NiPt3Si4 in Pm | MACE-MPA-0 (machine-learned potential) | unit cell volume (8 atoms) 115.9 Å³
monoclinic Al4 Ir1 Pd1 in C2/m | MACE-MPA-0 (machine-learned potential) | unit cell volume (12 atoms) 173.6 Å³ | volume per atom 14.47 Å³
tetragonal As3 Sr1 Y3 in P4/mmm | r²SCAN+rVV10 | unit cell volume (Z = 1) 200.2 Å³
monoclinic Ge1 O6 Ti2 in C2 | PBE | unit cell volume 327.9 Å³ | number of atoms in the cell 18
Al2SeS in P21/m | PBE+D3(BJ) | unit cell volume 184.8 Å³ | number of atoms in the cell 8
α-P₄S₃ | r²SCAN+rVV10 | unit cell volume 1371 Å³ | number of atoms in the cell 56
Rb3NaCuI5 in Imm2 | r²SCAN | unit cell volume (20 atoms) 792.0 Å³ | volume per atom 39.60 Å³
hexagonal Hf1 N2 Zr1 in P6̄m2 | LDA | unit cell volume (4 atoms) 45.45 Å³
LaOs2Si2 in I4/mmm | PET-OMAD-S (machine-learned potential) | unit cell volume (10 atoms) 175.7 Å³ | volume per atom 17.57 Å³
CsMnVSe4 in I-4 | r²SCAN | unit cell volume (Z = 2) 443.4 Å³
tetragonal Al1 In5 Ir4 Ni2 in I4/mmm | r²SCAN-L | unit cell volume 384.1 Å³ | number of formula units Z 2
ScCoH6 in R-3m | BLYP | unit cell volume (hexagonal axes) 163.4 Å³ | number of atoms in the cell 24 | volume per atom 6.809 Å³